DFT results

| Formula | Symmetry | Method | Effective mass of electrons [m_e] |
|---|---|---|---|
| HgZn3Se2Te2 | Cm | MS0 | 0.05 |